Calculated properties

## Cu$_{3}$BS$_{4}$ (space group I$\bar{4}$2m, #121)
DFT-r2SCAN results
conventional cell volume (16 atoms): 250.7 Å³

## KNaZnO$_{2}$ (space group C2/c, #15)
MACE-MPA-0 (machine-learned potential) results
cell volume (20 atoms): 316.5 Å³
volume per atom: 15.83 Å³

## YAlO$_{3}$ (yttrium orthoaluminate) (space group R$\bar{3}$c, #167)
PET-MAD-S 1.6 (machine-learned potential) results
conventional cell volume (hexagonal axes): 303.6 Å³
number of atoms in the cell: 30

## KCrO$_{2}$ (potassium chromite) (space group P6$_{3}$/mmc, #194)
r²SCAN+U results
conventional cell volume: 95.84 Å³
number of formula units Z: 2

## Ca$_{36}$N$_{11}$Te$_{18}$F (space group C2, #5)
HSEsol results
unit cell volume: 3218 Å³
number of atoms in the cell: 132
volume per atom: 24.38 Å³

## Na$_{2}$BaMgV$_{2}$O$_{8}$ (space group P$\bar{3}$m1, #164)
DFT-r2SCAN results
cell volume (Z = 1): 189.0 Å³
volume per atom: 13.50 Å³

## Sr$_{2}$BiSnSe$_{5}$ (space group Cmc2$_{1}$, #36)
r²SCAN+rVV10 results
conventional cell volume: 1034 Å³
number of formula units Z: 4
volume per atom: 28.72 Å³

## β-diselenium dibromide
r²SCAN+D4 results
unit cell volume: 521.6 Å³
number of atoms in the cell: 16

## Al$_{6}$P$_{2}$As$_{3}$Sb (space group Cm, #8)
DFT-r2SCAN results
unit-cell volume (Z = 2): 553.0 Å³

## Ti$_{4}$CoAl$_{3}$ (space group Cm, #8)
PET-OMat-S (machine-learned potential) results
unit cell volume: 248.8 Å³
number of atoms in the cell: 16

## LaRh (space group Cmcm, #63)
DFT-PBEsol results
cell volume V (Z = 4): 181.0 Å³

## LaGaSe2 (space group Pmn21)
DFT (LDA) results
volume of the unit cell (8 atoms): 188.7 Å³

## ordered Sn$_{0.2}$Si$_{0.8}$C (space group Cm, #8)
DFT-PBEsol results
volume of the conventional unit cell: 228.6 Å³
number of atoms in the cell: 20
volume per atom: 11.43 Å³

## Ba$_{2}$ScO$_{3}$ (space group Immm, #71)
r²SCAN-L results
volume of the conventional unit cell (12 atoms): 220.7 Å³
volume per atom: 18.39 Å³

## La$_{3}$AsO (space group Pm$\bar{3}$m, #221)
r²SCAN+rVV10 results
volume of the conventional unit cell (5 atoms): 118.5 Å³

## HfSiC$_{2}$ (space group P3m1, #156)
DFT-PBEsol results
cell volume V: 208.8 Å³
number of formula units Z: 4